r2SCAN meta-GGA gives Mo2CoPt (Pmm2) a magnetic moment of 0.00 μB per formula unit.

r2SCAN+U predicts that SrCeO$_{2}$I (Cmcm) has a net moment per formula unit of 1.0 μB.